| compound | symmetry | case | functional | remark | result | experiment |
|---|---|---|---|---|---|---|
| hexagonal Ti3FePd2Al3 | P-62m | - | r²SCAN | - | position of the reflectivity dip 410 nm; reflectance R(λ_dip) 47 % | - |
| Sr3Ga2As4 | C2/c | - | r2SCAN + spin-orbit coupling | - | intrinsic conductivity per unit relaxation time (σ/τ) along the best-conducting principal axis at T = 600 K 0.00019 ×10¹⁸ per Ω m s; intrinsic conductivity per unit relaxation time (σ/τ) along the best-conducting principal axis at T = 900 K 0.011 ×10¹⁸ per Ω m s; undoped electrical conductivity normalised by relaxation time τ (second principal axis, 600 K) 0.00013 ×10¹⁸ per Ω m s; undoped electrical conductivity normalised by relaxation time τ (second principal axis, 900 K) 0.0075 ×10¹⁸ per Ω m s; σ/τ (no doping, third principal direction, T = 600 K) 8.9e-05 ×10¹⁸ per Ω m s; σ/τ (no doping, third principal direction, T = 900 K) 0.0055 ×10¹⁸ per Ω m s | - |
| monoclinic InSbS3 | C2/m | - | PET-OMAD-S+D3(BJ) (machine-learned potential) | - | lowest optical phonon frequency at Γ (imaginary shown as negative) 24.39 1/cm | - |
| monoclinic NbFe6Al5 | P2/m | double counting: fixed, bands: pbesol, kelvin: 600 | PBEsol+DMFT at 600 K with a fixed double counting | - | spectral weight on magnetic ions normalised to the total at the poorer edge of the DMFT energy gap, assigned 0 if there is no gap or a broad band sets it 0.00 % | - |
| tetragonal NiRh4Cu | P4/mmm | - | r²SCAN | - | net spin moment 0.46 μB/atom | - |
| CaPbO3 | Pnma | - | HSE06 + spin-orbit coupling | - | conductivity-to-relaxation-time ratio (undoped, a direction, 900 K) 0.00022 ×10¹⁸ per Ω m s; b-axis electrical conductivity per relaxation time σ/τ of the undoped material at 900 K 0.00020 ×10¹⁸ per Ω m s; σc/τ (undoped, 900 K) 0.00018 ×10¹⁸ per Ω m s | - |
| tetragonal Tl2SrTa2O7 | I4/mmm | - | HSE06 | - | computed VBM–CBM gap 3.03 eV | - |
| NbZn4 | Imma | - | r²SCAN | - | Nb 4d contribution to N(EF) in states per eV per Nb atom 1.31; Zn 3d contribution to N(EF) in states per eV per Zn atom 0.013 | - |
| Zr5Rh6In | Immm | - | r²SCAN | - | number of 4d electrons per zirconium atom in filled states 2.9; mean energy of the filled zirconium 4d states measured from the Fermi level -3.13 eV; number of 4d electrons per rhodium atom in filled states 8.3; mean energy of the filled rhodium 4d states measured from the Fermi level -3.15 eV; number of 5s electrons per indium atom in filled states 1.1; mean energy of the filled indium 5s states measured from the Fermi level -6.77 eV | - |
| ZnAl2O4 spinel(111) surface | Fd-3m | a half layer of Al termination above Zn | r²SCAN | - | surface energy 2.67 J/m² | - |
| rhombohedral Rb3AgSe2 | R-3c | - | r2SCAN+rVV10 | - | average QTAIM atomic volume of Rb 31.7 Å3; average QTAIM atomic volume of Ag 34.9 Å3; average QTAIM atomic volume of Se 47.5 Å3 | - |
| monoclinic Sr3RuO6 | C2/m | -0.5% uniaxial strain along [100] | r²SCAN | - | electronic density of states near the Fermi level (within about 0.2 eV) 0.439 states/eV per atom; degree of spin polarisation around EF 100 %; maximum spin magnetic moment on a single atom 1.442 μB; strain-induced change in total energy 0.184 meV atom⁻¹; axial stress under uniaxial loading (tensile positive) -0.717 GPa | - |
| monoclinic Ba3Cu6SiGe2 | C2/c | - | HSE06 | - | electronic density of states near the Fermi level (within about 0.4 eV) 0.325 states/eV per atom | - |
| BaGa2Si2O8 | P21/c | - | r2SCAN shifted to the HSE06 gap | - | threshold energy for direct absorption of 1 per micrometer 6.81 eV; computed absorption edge offset above Eg 0.74 eV; threshold energy for direct absorption of 10 per micrometer 7.34 eV; absorption coefficient at 589 nm from direct transitions 0.00 per μm; limiting efficiency of a 0.5-micrometre-thick solar cell based on the direct absorption spectrum 0.0 % | - |
| La2CdCoO6 | R-3 | - | r2SCAN+U | - | number of 5d electrons per lanthanum atom in filled states 1.2; occupied La 5d band center relative to the valence band maximum -2.41 eV; number of 4f electrons per lanthanum atom in filled states 0.2; occupied La 4f band center relative to the valence band maximum -1.61 eV; number of 4d electrons per cadmium atom in filled states 9.9; occupied Cd 4d band center relative to the valence band maximum -6.71 eV | - |
| Ta(110) deposited on Ga2AsP(100) [zincblende (110)] | - | - | r2SCAN+rVV10 | - | d_min (film–substrate) 2.51 Å; interface dipole (ID) 0.46 eV | - |
| PdCuNiSn2 | P3m1 | - | SevenNet-0 (machine-learned potential) | - | lowest optical phonon frequency at Γ (imaginary shown as negative) 51.43 1/cm | - |
| monoclinic Ge5TeSe4 | C2/m | - | HSE06 + spin-orbit coupling | - | Seebeck coefficient S of the undoped material at 300 K along the principal axis of lowest conductivity 338 μV K⁻¹; Seebeck coefficient S of the undoped material at 600 K along the principal axis of lowest conductivity 178 μV K⁻¹; Seebeck coefficient S of the undoped material at 900 K along the principal axis of lowest conductivity 111 μV K⁻¹ | - |
| monoclinic C5H4F2OS2 | C2/c | +0.5% biaxial strain in the (100) plane | r2SCAN+rVV10 | - | mean atomic volume 12.6 Å^3/atom | - |
| monoclinic Sc6SiTe3Se2 | C2/m | - | r²SCAN | metallic, and in good metals electrons carry most of the heat | ratio of bulk modulus to shear modulus 1.58; longitudinal wave velocity 5.17 km/s; transverse elastic wave velocity vt 3.03 km/s; mean acoustic wave velocity 3.36 km/s; TD 352 K; lower limit of lattice thermal conductivity 0.77 W/mK | - |
| Ti5PdPt2 | P-4m2 | - | r²SCAN | - | EFG Vzz (Pd) 15.4 ×10²¹ V/m²; ηQ(Pd) 0.00; magnitude of e²qQ/h at the Pd site 246 MHz; highest Pd NQR frequency 73.7 MHz | - |
| hexagonal Cu3Sn | P63/mmc | Mo_Sn, 1 in 6 | rMS-RPBEl | - | electronic density of states near the Fermi level (within about 0.4 eV) 0.389 states/eV per atom | - |
| tetragonal Y2MgPd | P4/mmm | - | r²SCAN | - | EFG Vzz (Pd) -3.07 ×10²¹ V/m²; ηQ(Pd) 0.00; magnitude of e²qQ/h at the Pd site 48.9 MHz; highest Pd NQR frequency 14.7 MHz | - |
| κ-AlF3 | - | - | r²SCAN | - | hull distance 15 meV atom⁻¹; cohesive energy per atom 5.41 eV/atom; density 2.94 g/cc | AlF3 (R-3c): cohesive energy 5.35 eV per atom (heats of formation), density 3.07 g/cm³ (288 to 298 K) |